Compound & Space group & Theory & Result \\
\hline
RhPb & P6/mmm & PET-OMat (a learned potential that was trained on PBE), at its own relaxed structure and not DFT's & cell volume (6 atoms) 129.4 Å³ \\
Ga3Al3N2As4 & P3m1 & DFT (PBEsol) & cell volume 224.4 Å³; number of formula units Z 1 \\
WMo$_2$GaSi$_5$ & P1, triclinic & r2SCAN meta-GGA & cell volume 122.4 Å³; number of atoms in the cell 9; volume per atom 13.60 Å³ \\
Cs$_3$YF$_6$ & R-3, rhombohedral & r2SCAN meta-GGA & cell volume (hexagonal axes, 30 atoms) 716.4 Å³; volume per atom 23.88 Å³ \\
HfZr3S8 & P-4m2 & r2SCAN meta-GGA & cell volume 248.1 Å³; number of atoms in the cell 12 \\
Ca5Au2 & C2/c & r2SCAN meta-GGA & cell volume (28 atoms) 887.8 Å³; volume per atom 31.71 Å³ \\
La6Ge2I5Br2 & C2/m & r2SCAN+rVV10 & cell volume 1107 Å³; number of formula units Z 2; volume per atom 36.89 Å³ \\
Ta$_5$NbN$_6$ & P-6, hexagonal & BLYP & cell volume (12 atoms) 144.6 Å³ \\
ZrNiIr & Imma & DFT (PBEsol) & cell volume 179.8 Å³; number of formula units Z 4 \\
Cs$_3$PtF$_5$ & P4/mbm, tetragonal & MACE-MPA-0 (machine-learned potential) & cell volume (Z = 2) 436.6 Å³; volume per atom 24.26 Å³ \\
LaYO$_2$F$_2$ & P4mm, tetragonal & SCAN+rVV10 & cell volume 87.19 Å³; number of atoms in the cell 6 \\
TiHf$_2$NbC$_2$ & Pm, monoclinic & r2SCAN+rVV10 & cell volume 89.32 Å³; number of atoms in the cell 6 \\
BaTiS$_3$ & C2/m, monoclinic & DFT (PBEsol) & cell volume 439.2 Å³; number of formula units Z 4 \\
MnPd$_2$Cu & Fm-3m, cubic & MACE-MPA-0 (machine-learned potential) & cell volume 229.6 Å³; number of atoms in the cell 16 \\
eta2-AlCu & - & MACE-MPA-0 (machine-learned potential) & cell volume (Z = 10) 280.7 Å³ \\
CsKSb$_2$S$_4$ & C2, monoclinic & r2SCAN+rVV10 & cell volume 521.3 Å³; number of formula units Z 2; volume per atom 32.58 Å³ \\